Calculated properties

NdOSbZn in P4/nmm, #129 by self-consistent phonons (a learned potential corrected by r2SCAN, on DFT's structure as the potential relaxed it when warm) => temperature above which the structure is dynamically stable by SCPH with a machine-learning potential corrected to r2SCAN 0.0 K, static frequency of the softest cell-doubling mode at 300 K (SCPH, r2SCAN-corrected potential) 21 cm⁻¹, lowest static optical phonon frequency at Γ (SCPH, r²SCAN-corrected potential, 300 K) 54 cm⁻¹, static frequency of the lowest zone-center optical phonon, if polar, at 300 K (SCPH, r2SCAN-corrected potential) 54 cm⁻¹, lowest static phonon frequency in the supercell at 300 K (SCPH, r2SCAN-corrected potential) 21 cm⁻¹, S_vib (300 K, SCPH, r2SCAN-corrected MLIP) 138.8 J/(mol K)